{"compound": "SrLaNi2As2", "space_group": "P-3m1", "method": "r2SCAN", "field gradient Vzz (Sr) [×10²¹ V/m²]": -3.47, "field gradient's asymmetry (Sr)": 0.00, "quadrupole coupling size (Sr) [MHz]": 25.6, "highest NQR line (Sr) [MHz]": 4.27, "field gradient Vzz (La) [×10²¹ V/m²]": -4.70, "field gradient's asymmetry (La)": 0.00}